- Sr2EuSbO6 (space group R-3): hybrid DFT (HSE06) calculated band gap 3.64 eV